[r²SCAN+rVV10] K3BS3 [P21/c]: average K Bader charge = 0.81 e, average B Bader charge = 1.69 e, average S Bader charge = -1.38 e
[r²SCAN] Cu2Cr3AsS8 [#166]: average Cu Bader charge = 0.63 e, average Cr Bader charge = 1.40 e, average As Bader charge = 1.05 e, average S Bader charge = -0.81 e
[r²SCAN+rVV10] C23H30O9 [#1]: average C Bader charge = 0.38 e, average H Bader charge = 0.06 e, average O Bader charge = -1.16 e
[r²SCAN] Ti3Rh2Cu [#123]: average Ti Bader charge = 1.38 e, average Rh Bader charge = -1.49 e, average Cu Bader charge = -1.15 e
[r²SCAN+U] SrCa7Mn5Ti3O22 [P1]: average Sr Bader charge = 1.59 e, average Ca Bader charge = 1.60 e, average Mn Bader charge = 1.81 e, average Ti Bader charge = 2.31 e, average O Bader charge = -1.31 e
[r²SCAN] Sc6PoO12 [#148]: average Sc Bader charge = 2.12 e, average Po Bader charge = 3.06 e, average O Bader charge = -1.31 e
[r²SCAN+rVV10] C22H20N6NiS4 [#2]: average Ni Bader charge = 0.53 e, average C Bader charge = 0.27 e, average N Bader charge = -1.31 e, average H Bader charge = 0.10 e, average S Bader charge = -0.14 e
[r²SCAN] Ta5NbPt2 [#115]: average Ta Bader charge = 0.72 e, average Nb Bader charge = 0.72 e, average Pt Bader charge = -2.16 e
[r²SCAN] Gd3Pt5 [#189]: average Gd Bader charge = 1.70 e, average Pt Bader charge = -1.02 e
[r²SCAN] ZnIr2Se4 [#227]: average Zn Bader charge = 0.77 e, average Ir Bader charge = 0.31 e, average Se Bader charge = -0.35 e
[r²SCAN+rVV10] C15H13ClN2O3 [#2]: average C Bader charge = 0.25 e, average H Bader charge = 0.15 e, average O Bader charge = -1.21 e, average N Bader charge = -0.87 e, average Cl Bader charge = -0.24 e
[r²SCAN] Rh2PtCu [#160]: average Rh Bader charge = 0.00 e, average Pt Bader charge = -0.25 e, average Cu Bader charge = 0.25 e
[r²SCAN+rVV10] CrB6H16 [P-1]: average Cr Bader charge = 1.30 e, average B Bader charge = 1.38 e, average H Bader charge = -0.60 e
[r²SCAN] ZrCuAuIn [#216]: average Zr Bader charge = 1.61 e, average Cu Bader charge = -0.53 e, average Au Bader charge = -1.35 e, average In Bader charge = 0.27 e
[r²SCAN] SmRu2 [#227]: average Sm Bader charge = 1.42 e, average Ru Bader charge = -0.71 e
[r²SCAN] Li4Hg3Bi [#139]: average Li Bader charge = 0.87 e, average Hg Bader charge = -0.78 e, average Bi Bader charge = -1.14 e
[r²SCAN] LaSbO [#139]: average La Bader charge = 1.98 e, average Sb Bader charge = -0.60 e, average O Bader charge = -1.38 e
[r²SCAN+rVV10] Ca3PdSb2 [#62]: average Ca Bader charge = 1.39 e, average Pd Bader charge = -1.00 e, average Sb Bader charge = -1.58 e
[r²SCAN] Ca3Rh2Ge7 [#65]: average Ca Bader charge = 1.39 e, average Rh Bader charge = -0.96 e, average Ge Bader charge = -0.32 e
[r²SCAN+rVV10] CdBi2 [#139]: average Cd Bader charge = 0.15 e, average Bi Bader charge = -0.07 e
[r²SCAN] BaRh2Ga5 [Immm]: average Ba Bader charge = 1.23 e, average Rh Bader charge = -1.08 e, average Ga Bader charge = 0.19 e
[r²SCAN+rVV10] C22H27CoO6Ti [#1]: average Ti Bader charge = 1.98 e, average Co Bader charge = 0.59 e, average H Bader charge = 0.06 e, average C Bader charge = 0.14 e, average O Bader charge = -1.20 e
[r²SCAN+U+rVV10] KCoAlCl6 [#5]: average K Bader charge = 0.88 e, average Co Bader charge = 1.28 e, average Al Bader charge = 2.47 e, average Cl Bader charge = -0.77 e
[r²SCAN] W3Ru [#223]: average W Bader charge = 0.32 e, average Ru Bader charge = -0.96 e
[r²SCAN] CoNiSb4 [#10]: average Co Bader charge = -0.27 e, average Ni Bader charge = -0.30 e, average Sb Bader charge = 0.14 e
[r²SCAN+U+rVV10] AgMnF4·4H2O [P21/m]: average Ag Bader charge = 0.75 e, average Mn Bader charge = 2.01 e, average O Bader charge = -1.23 e, average H Bader charge = 0.66 e, average F Bader charge = -0.77 e
[r²SCAN] Mg2Rh3Ga5 [#15]: average Mg Bader charge = 1.60 e, average Rh Bader charge = -1.18 e, average Ga Bader charge = 0.07 e
[r²SCAN+rVV10] POCl3 [#62]: average P Bader charge = 3.20 e, average O Bader charge = -1.45 e, average Cl Bader charge = -0.59 e
[r²SCAN] Sc2RuPt [#225]: average Sc Bader charge = 1.59 e, average Ru Bader charge = -1.26 e, average Pt Bader charge = -1.93 e
[r²SCAN] Zr2MoIr [#123]: average Zr Bader charge = 1.41 e, average Mo Bader charge = -0.80 e, average Ir Bader charge = -2.02 e
[r²SCAN] ZrTa5Nb4 [#123]: average Zr Bader charge = 0.87 e, average Ta Bader charge = -0.24 e, average Nb Bader charge = 0.08 e
[r²SCAN] SrPd2Ge2 [#129]: average Sr Bader charge = 1.41 e, average Pd Bader charge = -0.69 e, average Ge Bader charge = -0.02 e